CsCl-type ammonium chloride [P4̄3m, cubic]
functional: vdW-DF3-opt2
lattice constant a: 3.801 Å

La₂Pt₄SnSi₃ [P4̄m2, tetragonal]
functional: DFT (r2SCAN)
La 5d contribution to N(EF) in states per eV per La atom: 0.78
La 4f contribution to N(EF) in states per eV per La atom: 0.11
Pt 5d contribution to N(EF) in states per eV per Pt atom: 0.34
Sn 5s contribution to N(EF) in states per eV per Sn atom: 0.077
Sn 5p contribution to N(EF) in states per eV per Sn atom: 0.28
Si 3p contribution to N(EF) in states per eV per Si atom: 0.43

Y₂PdPt [P2₁/m, monoclinic]
functional: DFT (r2SCAN)
ε″ (interband, 3 eV): 10
ε″ (interband, 5 eV): 7.5

MgV4O10 [P-1]
functional: r²SCAN+U
elastic constant C24: 5.2 GPa
elastic constant C25: 4.3 GPa
elastic constant C26: -5.7 GPa
elastic constant C34: -0.4 GPa
elastic constant C35: 11.3 GPa
elastic constant C36: 16.1 GPa

kagome-staircase nickel orthovanadate
functional: r²SCAN+U+rVV10
remark: the magnetic order is undecided
magnetization M: 0.15 Bohr magnetons per atom

MnCu3 [Pm-3m]
functional: DFT (r2SCAN)
G-modulus: 53 GPa
elastic modulus: 142 GPa

NpSeI [Pmmn]
functional: r²SCAN+rVV10
magnetization M: 0.00 Bohr magnetons per atom

Mo₂RhB₂ [Immm, orthorhombic]
functional: DFT (r2SCAN)
ε″ (interband, 3 eV): 20
ε″ (interband, 5 eV): 12

RuAsP [P2/m, monoclinic]
functional: r²SCAN+rVV10
magnetization M: 0.00 Bohr magnetons per atom

CaMg₁₄NiO₁₆ [Pmmm, orthorhombic]
functional: r²SCAN+U
G-modulus: 125 GPa
elastic modulus: 299 GPa
ν: 0.19
crystallographic density Dx: 3.75 g/cm³
hydrostatic bulk modulus: 163 GPa
universal anisotropy factor AU: 0.10

CaYZn₂Ge₂ [P3̄m1, trigonal]
functional: DFT-PBEsol
remark: without LO-TO splitting
top zone-centre optical mode: 258 cm⁻¹

YbSnTeO₆ [P312, trigonal]
functional: DFT (r2SCAN)
unsigned quadrupole coupling constant (QCC) of O: 6.08 MHz
position of the highest-frequency peak in the oxygen NQR spectrum: 1.63 MHz

Y₂ScAlC [P4/mmm, tetragonal]
functional: DFT (r2SCAN)
ε′(633 nm): 12
imaginary part of the dielectric function at 633 nm: 19

Ge₁₋ₓSnₓ (x = 0.125)/Si₀.₂₁₈₇₅Ge₀.₆₅₆₂₅Sn₀.₁₂₅ heterostructure (substrate: Ge₀.₈₉₅Sn₀.₁₀₅(001))
functional: HSE06 with spin–orbit coupling
band offset CBM(second layer) − CBM(first layer): 0.270 eV
band offset VBM(first layer) − VBM(second layer): 0.136 eV
theoretical band gap of the first layer: 0.278 eV
theoretical band gap of the second layer: 0.684 eV

BiSc₂O₂ [I4/mmm, tetragonal]
functional: DFT (r2SCAN)
mean Bader atomic volume of bismuth: 40.7 Å3
mean Bader atomic volume of scandium: 10.2 Å3
mean Bader atomic volume of oxygen: 12.3 Å3

Er₃CSe₂ [P3̄m1, trigonal]
functional: DFT (r2SCAN)
ρ(300 K): 28.2 uOhm cm

La₂PdAs₂ [P6₃/mmc, hexagonal], pressure: 1 GPa
functional: DFT-PBEsol
mean atomic volume: 24.2 Å3/atom

Mg₂Co₃Ni [R3̄m, rhombohedral]
functional: DFT (r2SCAN)
log-log slope of magnetic moment versus volume: 0.67
hydrostatic bulk modulus: 123 GPa

LaNb7O19 [P321], electrons
functional: HSE06 with spin–orbit coupling
S (600 K, doping 1e+18 cm⁻³): -683 uV/K
S (600 K, doping 1e+19 cm⁻³): -484 uV/K
S (600 K, doping 1e+20 cm⁻³): -285 uV/K
S (600 K, doping 1e+21 cm⁻³): -78 uV/K

ordered Rb₀.₆Li₀.₄I [Imm2, orthorhombic], constrained to the Cs₃Li₂I₅ lattice
functional: hybrid DFT (HSE06)
theoretical minimum direct band gap: 4.334 eV

Li₂RhCl₆ [P2₁/c, monoclinic]
functional: DFT (r2SCAN)
closest Rh–Cl contact distance: 2.29 Å
closest Li–Cl contact distance: 2.46 Å

InAlTe₃ [Cc, monoclinic], tellurium vacancy (V_Te), crystallographic site 4a located at 0.39, 0.43, 0.65
functional: r²SCAN+rVV10 with HSE06 band edges
remark: further charges may be stable
(0/1-) thermodynamic transition level above the valence band edge: 1.39 eV
(0/1-) thermodynamic transition level below the conduction band edge: 0.22 eV

BaVO₃ [P1, triclinic]
functional: hybrid DFT (HSE06)
theoretical Eg^dir: 1.76 eV

ordered Hf₀.₅Zr₀.₅ [P6̄m2, hexagonal]
functional: DFT (r2SCAN)
K0: 103 GPa

HfZrO4 [Pc], As migration by the interstitial mechanism, ordered ferroelectric, charge +5
functional: hybrid DFT (HSE06)
migration energy (Em) parallel to [1 0 0]: 2.76 eV

Pt3Pb on diamond(001)
functional: r²SCAN with HSE06 band edges
remark: this method failed its lab check
Schottky barrier to the conduction band: 4.32 eV
Schottky barrier to the valence band: 0.97 eV

Li₂Mn₂N₃ [C2/m, monoclinic]
functional: time-dependent r²SCAN
main EELS peak energy (TDDFT): 21.9 eV

Mg2CrTaN4 [P2/m]
functional: DFT (r2SCAN)
theoretical volume deformation potential of the minimum direct band gap: 1.89 eV
log-log slope of magnetic moment versus volume: 0.41
hydrostatic bulk modulus: 213 GPa

Cs2Mo3O9(TeO3) [P63]
functional: DFT (r2SCAN)
theoretical bandgap: 3.00 eV

LuMgAu₂ [Fm3̄m, cubic]
functional: DFT (r2SCAN)
formation energy per atom: -0.80 eV per atom

Ca₆Pd₅Ag [Cmmm, orthorhombic]
functional: DFT (r2SCAN)
Pd 4d orbital occupancy per atom: 9.7
occupied Pd 4d band center relative to the Fermi level: -2.69 eV
Ag 4d orbital occupancy per atom: 9.9
occupied Ag 4d band center relative to the Fermi level: -5.16 eV

Ca3As2P [P-62m]
functional: r²SCAN+rVV10
remark: without LO-TO splitting
top zone-centre optical mode: 411 cm⁻¹